At the r2SCAN meta-GGA level, Y2ZnGa3 (space group Imm2) shows a number of 4p electrons per gallium atom in filled states of 2.5 and an EF-referenced center of mass of the occupied Ga 4p partial DOS of -2.73 eV. According to r2SCAN+rVV10, CsTl2NbS4 (space group I-42m) has a nearest-neighbour bond length d(Nb–S) of 2.29 Å, a nearest-neighbour bond length d(Tl–S) of 3.10 Å and a nearest-neighbour bond length d(Cs–S) of 3.46 Å. At the GGA-PBEsol level, V4Cr (space group I4/m) shows a density of states N(E) averaged over approximately EF ± 0.2 eV of 1.401 states/eV per atom. At the r2SCAN shifted to the HSE06 gap+SOC level, Ba2ZnBiP (space group P21/m) shows a refractive index n along [010] at λ = 589 nm of 2.92, a n (λ = 589 nm, E at 4° to c) of 3.25 and a refractive index (589 nm, nearly ⊥ bc plane) of 3.61.